Calculations on CaPdAuP2 (I-4m2) with r²SCAN+SOC yield a unit cell volume (Z = 2) of 176.7 Å³ and a volume per atom of 17.67 Å³.
With r2SCAN, we obtain for monoclinic BeSiO₃ (Cc) a unit cell volume of 210.6 Å³ and a number of formula units Z of 4.
Calculations on orthorhombic Ta₃HfSi₄ (Pmm2) with PBE yield a unit cell volume of 132.1 Å³ and a number of formula units Z of 1.
Calculations on La3Zn2Ag (P-3m1) with PET-OMAD-S (machine-learned potential) yield a unit cell volume of 153.4 Å³ and a number of formula units Z of 1.
With r2SCAN, we obtain for rhombohedral Cr₃Mg₂YS₈ (R3̄m) a unit cell volume (hexagonal axes, Z = 3) of 849.7 Å³.
Calculations on orthorhombic antimony oxybromide (Pmn2₁) with r²SCAN+D4 yield a unit cell volume of 125.4 Å³, a number of atoms in the cell of 6 and a volume per atom of 20.90 Å³.
Calculations on TiWO5 (P4/n) with r²SCAN+U yield a unit cell volume (Z = 2) of 185.4 Å³.
With LDA, we obtain for CrGeTe3 (R-3) a unit cell volume (hexagonal axes, Z = 6) of 798.2 Å³.
With r2SCAN, we obtain for tetragonal FeLiP (P4/nmm) a unit cell volume (Z = 2) of 78.77 Å³.
Calculations on delafossite CoPdO2 (R-3m) with r2SCAN yield a unit cell volume (hexagonal axes, 12 atoms) of 122.8 Å³.
Calculations on trigonal Na₃KTe₂O₆ (P3̄) with MACE-MPA-0 (machine-learned potential) yield a unit cell volume of 202.0 Å³ and a number of formula units Z of 1.
With r2SCAN, we obtain for Ta3Co20B6 (Fm-3m) a unit cell volume (116 atoms) of 1162 Å³.
With GFN1-xTB (tight binding), we obtain for SiGe4 (R-3m) a unit cell volume (hexagonal axes) of 713.9 Å³, a number of formula units Z of 6 and a volume per atom of 23.80 Å³.
Calculations on rhombohedral zirconium ditelluride (R3̄m) with vdW-DF-C09 yield a unit cell volume (hexagonal axes, 18 atoms) of 536.6 Å³.
With r2SCAN, we obtain for tetragonal dimanganese arsenide (P4/nmm) a unit cell volume of 94.14 Å³ and a number of formula units Z of 2.
With r2SCAN, we obtain for trigonal beryllium aluminate (P3̄m1) a unit cell volume of 114.4 Å³ and a number of atoms in the cell of 14.
Calculations on Ni3AuN (Pm-3m) with OFR2 yield a unit cell volume (Z = 1) of 54.40 Å³ and a volume per atom of 10.88 Å³.
With PBE, we obtain for orthorhombic NiFe₂Mn (Pmmm) a unit cell volume (Z = 1) of 47.30 Å³.
Calculations on orthorhombic Sc₂SiSe (Cmcm) with r²SCAN+rVV10 yield a unit cell volume (16 atoms) of 304.2 Å³.
Calculations on cubic lithium fluoride (Fm3̄m) with B3LYP yield a unit cell volume of 65.12 Å³ and a number of atoms in the cell of 8.
With r2SCAN, we obtain for trigonal GaIn₂Sb₃ (P3m1) a unit cell volume of 397.7 Å³, a number of formula units Z of 2 and a volume per atom of 33.14 Å³.
Calculations on trigonal Al₂ScN₃ (P3m1) with revPBE yield a unit cell volume (6 atoms) of 72.48 Å³.
With mBEEF, we obtain for TaRu3 (P63/mmc) a unit cell volume (Z = 2) of 113.8 Å³.
With PBEsol+D3, we obtain for CsK2Cu3As2 (R-3m) a unit cell volume (hexagonal axes, Z = 3) of 583.4 Å³ and a volume per atom of 24.31 Å³.